{"formula": "Ba₆Cr₂K₂O₂₄Ru₄TiZr", "sg": "C2/m", "xc": "DFT (r2SCAN)", "stabilisation energy of the lowest-energy order found (collinear or non-collinear) with respect to the candidate's own magnetic order [meV per magnetic atom]": 6.2, "energy gain of noncollinear order at fixed geometry [meV per magnetic atom]": 8.6, "∠(Si, Sj) for the closest spins that are neither parallel nor antiparallel [°]": 160, "stabilisation energy of non-collinear magnetic order with respect to the lowest-energy collinear order [meV per magnetic atom]": 6.2, "E(lowest coplanar or collinear) − E(noncoplanar) [meV per magnetic atom]": 0.0, "energy of the FM state above the lowest magnetic order (collinear or noncollinear) [meV per magnetic atom]": 223}
{"formula": "Fe₃Li₄Na₉O₂₇Ti₅Zr₃", "sg": "P1", "xc": "DFT (r2SCAN)", "stabilisation energy of the lowest-energy order found (collinear or non-collinear) with respect to the candidate's own magnetic order [meV per magnetic atom]": 0.0, "energy gain of noncollinear order at fixed geometry [meV per magnetic atom]": 0.0, "stabilisation energy of non-collinear magnetic order with respect to the lowest-energy collinear order [meV per magnetic atom]": 0.0, "E(lowest coplanar or collinear) − E(noncoplanar) [meV per magnetic atom]": 0.0, "energy of the FM state above the lowest magnetic order (collinear or noncollinear) [meV per magnetic atom]": 131, "magnetization allowing for noncollinear spins [T]": 0.10}